DFT results

## BaReO3Cl3 (space group Cc)
r2SCAN+rVV10 results
conventional cell volume: 716.2 Å³
number of atoms in the cell: 32

## Pb2TeBr2 (space group R-3m)
rev-vdW-DF2 results
conventional cell volume (hexagonal axes, Z = 3): 527.4 Å³

## C11H16NO5P (space group P21)
r2SCAN+rVV10 results
conventional cell volume (Z = 2): 622.9 Å³

## Al9 Cu2 Ni2 Ti2 (space group P3m1)
GGA-PBEsol results
conventional cell volume: 229.3 Å³
number of formula units Z: 1

## Al3 Nb2 Ru1 (space group P6_3/mmc)
DFT-LDA results
conventional cell volume (12 atoms): 180.4 Å³

## Al2 Cu5 Ni1 (space group Pn-3m)
r²SCAN results
conventional cell volume: 189.8 Å³
number of atoms in the cell: 16

## Pb5S2Se2Te (space group I4mm)
GGA-PBEsol results
conventional cell volume: 570.6 Å³
number of formula units Z: 2
volume per atom: 28.53 Å³

## In9Al2GaAs12 (space group Cm)
MACE-MPA-0 (machine-learned potential) results
conventional cell volume (Z = 2): 1349 Å³